Formula; Symmetry; Theory; Plasma frequency [eV]; √⟨v_F²⟩ [×10⁵ m/s]; ρ0 × λ [×10⁻¹⁶ Ω m²]; Plasma frequency along the direction where it is lowest [eV]; Largest principal value of ωp [eV]; Product of bulk resistivity and mean free path (ρ0λ) along the optimal axis [×10⁻¹⁶ Ω m²]
Sn₂Ni₂Y₃; Immm; r²SCAN; 2.16; 3.13; 35.7; 1.52; 2.75; 21.9
Cu₃Ni₂La₃; Cmcm; r²SCAN; 2.71; 2.97; 21.4; 2.15; 3.06; 16.4
RuNi₁₄Fe; Amm2; r²SCAN; 4.17; 2.69; 9.90; 3.72; 4.40; 8.52
GaBa₂Si₃; Fmmm; r²SCAN; 3.64; 5.35; 20.9; 2.18; 4.19; 16.1